Calculated properties

compound & space group & system & method & result \\
\hline
C4GaNb6 & Cmcm & - & isotropic Eliashberg theory in PBEsol & superconducting T_c within the isotropic approximation to Eliashberg theory 1.4 K \\
CuSiTe2 & P3m1 & spin-orbit: if heavy & Eliashberg theory (on r2SCAN's linear response, with PBEsol's spin-orbit correction) & superconducting T_c within the isotropic approximation to Eliashberg theory 0.8 K; superconducting transition temperature from anisotropic Eliashberg theory in r2SCAN, including any correction for spin-orbit coupling 0.9 K; electron-phonon interaction constant λ 0.49; logarithmic moment ω_log of the Eliashberg spectral function at the r2SCAN level, after any spin-orbit correction 11.9 meV; γ (r2SCAN, with SOC correction if any) 5.10 mJ/(mol K²); clean-limit London penetration depth (r2SCAN, with any spin-orbit correction) 60 nm \\
Al2Si2Y & P-3m1 & - & isotropic Eliashberg theory in r2SCAN & superconducting T_c within the isotropic approximation to Eliashberg theory 0.0 K \\
Sc5S4Cl2 & P-3m1 & spin-orbit: if heavy & isotropic Eliashberg theory in r2SCAN & superconducting T_c within the isotropic approximation to Eliashberg theory 8.7 K \\
Nb2Ta2Ti & R-3m & spin-orbit: if heavy & Eliashberg theory (on r2SCAN's linear response, with PBEsol's spin-orbit correction) & superconducting T_c within the isotropic approximation to Eliashberg theory 15.2 K; superconducting transition temperature from anisotropic Eliashberg theory in r2SCAN, including any correction for spin-orbit coupling 15.3 K; electron-phonon interaction constant λ 1.33; logarithmic moment ω_log of the Eliashberg spectral function at the r2SCAN level, after any spin-orbit correction 13.9 meV; γ (r2SCAN, with SOC correction if any) 37.75 mJ/(mol K²); clean-limit London penetration depth (r2SCAN, with any spin-orbit correction) 57 nm \\
NdTh & R-3m & - & isotropic Eliashberg theory in r2SCAN & superconducting T_c within the isotropic approximation to Eliashberg theory 5.3 K \\
BaIn2 & Imma & spin-orbit: if heavy & isotropic Eliashberg theory in r2SCAN & superconducting T_c within the isotropic approximation to Eliashberg theory 0.0 K \\